Computed values

[GGA-PBE] magnesium silicon nitride, film with its surfaces parallel to the (110) planes, about 10 Å thick (on the ordered crystal's own axes), with Ge for the outermost Mg: electron affinity = 3.22 eV
[r²SCAN] rhombohedral AsNaSb₂Zn₄ (space group R3̄m): crystal density = 5.43 g/cm3, cohesive energy per atom = 2.06 eV per atom, total density of states (TDOS) at E_F = 0.19 per eV per atom